Computed values

Q: What does r2SCAN give for YMnC2 [Cmcm]?
A: The crystallographic density D$_x$ is 5.74 g/cc, the energy relative to competing phases is 10 meV/atom, the atomization energy per atom is 5.99 eV per atom and the N(E$_F$) is 0.18 per eV per atom.

Q: What does r2SCAN give for MnFe$_{14}$Ge [Cmmm]?
A: The crystallographic density D$_x$ is 7.92 g/cc.